We ran PBEsol+U on trigonal La1 Mn1 O6 Sb1 in P312, trigonal (under an applied pressure of 9 GPa) (remark: doubtful) and found that its directional harmonic mean hole mass ⟨1/m$_{h}$*⟩⁻¹ is 3.112 m_0.
When hexagonal In1 Li1 O2 in P6$_{3}$/mmc, hexagonal is calculated with LDA (remark: doubtful), the directional harmonic mean hole mass ⟨1/m$_{h}$*⟩⁻¹ is 1.710 m_0.
When K2Li2HfSe4 in C2/m is calculated with r²SCAN (remark: doubtful), the directional harmonic mean hole mass ⟨1/m$_{h}$*⟩⁻¹ is 0.598 m_0.
When cubic Cl6 Ge1 Sr1 in Fm$\bar{3}$m, cubic is calculated with r²SCAN (remark: doubtful), the directional harmonic mean hole mass ⟨1/m$_{h}$*⟩⁻¹ is 2.232 m_0.
We ran r2SCAN+D3(BJ) on orthorhombic Al3 B1 N1 P3 in Pmm2, orthorhombic (remark: doubtful) and found that its directional harmonic mean hole mass ⟨1/m$_{h}$*⟩⁻¹ is 0.540 m_0.
When monoclinic C$_{8}$H$_{2}$Cl$_{4}$O$_{4}$ in C2/m, monoclinic (under an applied pressure of 4.5 GPa) is calculated with rVV10 (remark: doubtful), the directional harmonic mean hole mass ⟨1/m$_{h}$*⟩⁻¹ is 2.707 m_0.
When orthorhombic Sc2 Se2 Te1 in Immm, orthorhombic is calculated with LDA (remark: doubtful: the gap is so narrow that the bands may be inverted), the directional harmonic mean hole mass ⟨1/m$_{h}$*⟩⁻¹ is 0.195 m_0.
We ran r2SCAN+SOC on Cs2InCl5 in P4/mmm (remark: doubtful) and found that its directional harmonic mean hole mass ⟨1/m$_{h}$*⟩⁻¹ is 1.780 m_0.
When tetragonal Al1 In1 Na2 Se4 in I$\bar{4}$, tetragonal is calculated with OFR2, the directional harmonic mean hole mass ⟨1/m$_{h}$*⟩⁻¹ is 0.618 m_0.
We ran PBEsol on Mg3Cd3S4Se2 in P3m1 (-3% biaxial strain in the (0001) plane) and found that its directional harmonic mean hole mass ⟨1/m$_{h}$*⟩⁻¹ is 0.434 m_0, its energy difference ΔE with respect to the unstrained lattice is 13.09 meV per atom and its average in-plane normal stress (+ tensile, − compressive) is -2.769 GPa.
When rhombohedral cesium hexafluorobromate(V) in R$\bar{3}$m, rhombohedral is calculated with TASK (remark: doubtful), the directional harmonic mean hole mass ⟨1/m$_{h}$*⟩⁻¹ is 9.051 m_0.
We ran PBEsol+D3(BJ) on LiAgAl2Se3Te in P1 and found that its directional harmonic mean hole mass ⟨1/m$_{h}$*⟩⁻¹ is 1.476 m_0.
We ran PBEsol on PbCdSe2 in P3m1 and found that its directional harmonic mean hole mass ⟨1/m$_{h}$*⟩⁻¹ is 0.899 m_0.
We ran optB88-vdW on monoclinic Ge1 S2 Se2 Sn5 Te2 in Cm, monoclinic (remark: doubtful: the gap is so narrow that the bands may be inverted) and found that its directional harmonic mean hole mass ⟨1/m$_{h}$*⟩⁻¹ is 0.118 m_0.
We ran PBEsol on Rb2KInBr4 in P2/m (remark: doubtful) and found that its directional harmonic mean hole mass ⟨1/m$_{h}$*⟩⁻¹ is 1.702 m_0.
When rhombohedral Hg1 In1 N3 O6 in R3, rhombohedral is calculated with r²SCAN, the directional harmonic mean hole mass ⟨1/m$_{h}$*⟩⁻¹ is 1.515 m_0.